When TiP2O6F2 in P-3 is calculated with r²SCAN+rVV10, the single-axis rms displacement u_rms (Ti, 298 K) is 0.090 Å, the single-axis rms displacement u_rms (P, 298 K) is 0.086 Å, the single-axis rms displacement u_rms (O, 298 K) is 0.111 Å and the single-axis rms displacement u_rms (F, 298 K) is 0.129 Å. We ran r²SCAN+rVV10 on Ag2HgSnSeS3 in Cm and found that its formation energy per atom is -0.28 eV/atom. We ran DFT (r2SCAN) on Fr2AmB2O7 in C2/c and found that its spin splitting between the valence band edges is 0.27 eV and its conduction band edge splitting ΔE_c between spin channels is 1.12 eV. When the V(O) defect in ScGeSbO6 in P4_2nm (Wyckoff 4c, x = 0.21, y = 0.21, z = 0.83) is calculated with r²SCAN with HSE06 band edges (remark: further charges may be stable), the trap level E_t − E_v (+/2+) is 1.99 eV, the trap depth E_c − E_t (+/2+) is 1.80 eV, the trap level E_t − E_v (0/+) is 2.04 eV and the trap depth E_c − E_t (0/+) is 1.75 eV.